CdSiP2 chalcopyrite / HSEsol / ΔH_f: -0.27 eV per atom; vs experimental value: formation enthalpy = -108.8 kJ/mol, or -0.2819 eV/atom
β-Fe2O(PO4) / DFT (r2SCAN) / mass density: 4.14 g/cm^3 / formation energy ΔE_cp relative to the most competing phases: -33 meV per atom / cohesive energy (E_coh): 5.37 eV per atom / density of states at the Fermi level: 0.10 per eV per atom; vs experimental value: Fe2O(PO4) (Pnma): density = 4.18 g/cm³ (single crystal, direct density measurement)
gamma-MoC, -0.75% uniaxial strain along [11-20] / DFT-PBEsol / mean density of states in a window of roughly ±0.2 eV centred on E_F: 0.207 states/eV per atom / average Fermi velocity: 5.765 10⁵ m/s / directionally averaged bare plasma frequency: 4.280 eV / ⟨ρλ⟩ (orientational average): 16.26 10⁻¹⁶ Ω m² / strain energy E_s: 1.054 meV per atom / uniaxial stress (tension positive): -4.371 GPa
trigonal KSnSb (space group P3m1) / r2SCAN+rVV10 / highest hole effective mass in any crystal direction: 1.20 mₑ / energy separation to the next band at the valence band maximum: 0.73 eV / smallest vertical gap to the next band up among states near the conduction band edge: 1.44 eV / minimum splitting between the top two valence bands near the VBM: 0.59 eV / mean effective mass m* of the heavier charge carrier: 0.33 mₑ / electron vs. hole anisotropy contrast: 16.1
trigonal LaYIrI (space group P-3m1) / DFT-PBEsol / electrical resistivity at 300 K: 51.7 μΩ·cm
tetragonal RuNbN (space group P4/nmm) / DFT (r2SCAN) / ρ × λ parallel to the c axis: 29.02 10⁻¹⁶ Ω m²
tetragonal Rh2Be (space group I4/mmm) / DFT (r2SCAN) / r2SCAN electron-phonon resistivity at 300 K in the lowest-resistivity direction: 13.50 μΩ·cm / ρ_max/ρ_min over crystal directions in r2SCAN: 2.03 / electrical resistivity due to phonon scattering at 77 K, calculated with Ziman's formula and the r2SCAN functional: 2.27 μΩ·cm / phonon-limited temperature coefficient of resistivity α (r2SCAN, 300 K): 0.371 % per K / Drude mean free time of electrons at 300 K from the r2SCAN functional: 6.5 fs / r2SCAN plasma frequency: 6.82 eV
tetragonal KAgF3 (space group I4/mcm), bands: r2scan / DFT (r2SCAN) / frontier d-band width: 3.70 eV / dominant hopping parameter t for the frontier d bands: 0.509 eV / dimension of the network formed by the dominant hoppings t_ij: 3 / on-site energy spread within the frontier d manifold: 1.57 eV
Zr6ReSb2 (space group P-62m) / DFT (r2SCAN) (remark: the magnetic order is undecided) / largest atom-resolved magnetic moment: 0.10 Bohr magnetons / J_s: 0.04 T / spin polarization ratio at the Fermi energy (absolute value): 26 % / energy advantage of parallel spin alignment over the best alternative arrangement: 3 meV per magnetic atom
KHg2ScO4 (space group C2/m) / DFT (r2SCAN) / effective mass of the large electron polaron: 0.708 mₑ / Fröhlich α_e: 1.62 / large-polaron binding energy E_p (electrons): 89.8 meV / dimensionless Fröhlich parameter α (holes): 2.80 / binding energy of the large hole polaron: 158.0 meV
orthorhombic SrAgHg (space group Imm2) / PET-OMAD, quasi-harmonic to first order (on a structure that the potential relaxed and DFT didn't) / MLIP-predicted CLTE at T = 300 K, averaged over the three axes: 20.2 ppm/°C / average Grüneisen parameter at 300 K from a machine-learning potential: 1.48 / axial thermal expansivity along a at T = 300 K using a machine-learned force field: 18.8 ppm/°C / coefficient of thermal expansion in the b direction at 300 K calculated with a machine learning interatomic potential: 33.0 ppm/°C / MLIP-predicted c-axis CTE at 300 K: 8.9 ppm/°C
La4CdZnO6S2 (space group I-4m2) / DFT (r2SCAN) / ΔH_f: -2.85 eV per atom
Nb5W (space group P4/mmm) / DFT (r2SCAN) / mass density: 10.21 g/cm^3 / formation energy ΔE_cp relative to the most competing phases: 7 meV per atom / cohesive energy (E_coh): 6.70 eV per atom / density of states at the Fermi level: 1.17 per eV per atom
PaOF3 (space group R-3c) / DFT (r2SCAN) / calculated E_g (direct): 3.58 eV
PtRhTe2I2 (space group C2/m) / r2SCAN+rVV10 / calculated band gap E_g: 0.39 eV
cubic Mg3Sb2P4 (space group P-43m), +3.6% biaxial strain in the (001) plane, other dimensions held / DFT-PBEsol / avg. NN distance r_NN: 2.683 Å / shortest Sb nearest-neighbour distance: 2.662 Å / longest Sb bond length in the first coordination shell: 2.755 Å
W3Re2 (space group R-3m) / SevenNet-l3i5 (machine-learned potential) / ΔH_f: 0.04 eV per atom
rhombohedral InScAl2N4 (space group R-3m) / DFT-PBEsol / m_e*: 0.47 mₑ
cubic KTl2MoF6 (space group Fm-3m) / r2SCAN+U / mass density: 5.89 g/cm^3; vs experimental value: density = 6 g/cm³ (elpasolite, powder)
tetragonal V2Sb (space group I4/mmm), double counting: fixed, kelvin: 600 / PBEsol+DMFT at 600 K with a fixed double counting, paramagnetic / DMFT-calculated electronic gap of the paramagnet: 0.0 eV / DFT+DMFT mass enhancement factor: 1.7 / Sommerfeld constant per formula unit calculated within DMFT: 9.4 mJ/(mol K²) / largest persistent on-site moment along one axis in the paramagnetic DMFT solution: 0.7 Bohr magnetons / maximum DMFT instantaneous local moment √⟨m_z²⟩: 2.08 Bohr magnetons
orthorhombic CuGe2N3 (space group Cmc2_1) / hybrid DFT (HSE06) / calculated band gap E_g: 1.50 eV
hexagonal Zr4Cu3 (space group P6/mmm) / PBEsol with the coupling to phonons / γ: 73.22 mJ/(mol K²)
trigonal LaAl2Ge2 (space group P-3m1), -1% uniaxial strain along [0001] / DFT-PBEsol / ρ × λ parallel to the c axis: 63.30 10⁻¹⁶ Ω m² / strain energy E_s: 0.501 meV per atom / uniaxial stress (tension positive): -0.869 GPa
tetragonal Co5Se4I2 (space group P-4m2) / r2SCAN+rVV10 / mass density: 5.65 g/cm^3 / formation energy ΔE_cp relative to the most competing phases: 93 meV per atom / cohesive energy (E_coh): 3.71 eV per atom
chalcopyrite BeSiAs2 (space group I-42d) / hybrid DFT (HSE06) / net magnetization: 0.00 Bohr magnetons per atom
rhombohedral NaNb(BO3)2 (space group R-3) / the RPA on the volume (on PBEsol's orbitals) / volume in the random-phase approximation: 10.90 Å^3/atom
tetragonal CdPbSe2 (space group P-4m2) / WC / V/N: 33.1 Å^3/atom
BiScTe3 (space group C2/m) / derived from perturbation theory for the dielectric response (r2SCAN) / maximum principal refractive index n_max: 4.06 / average Born effective charge of Bi: 4.79 e
half-Heusler MgCuSn / DFT-PBEsol / mean density of states in a window of roughly ±0.2 eV centred on E_F: 0.338 states/eV per atom / average Fermi velocity: 10.08 10⁵ m/s / isotropic shear modulus μ (Hill approximation): 38.89 GPa / polycrystalline Young's modulus (Hill): 98.90 GPa / elastic modulus C11: 122.3 GPa / elastic modulus C12: 47.12 GPa
orthorhombic SnIF (space group Ama2) / DFT (r2SCAN) / V/N: 30.3 Å^3/atom
CdZnS2 (space group P-4m2), +2.4% biaxial strain in the (001) plane / GW (G0W0@PBE) / calculated band gap E_g: 2.40 eV
BaBe3O4 (space group P-62c), neutral Be vacancy (4-fold site), 64-atom cell, from the pure elements / PET-OMat-S (machine-learned potential) / ΔE_f: 6.96 eV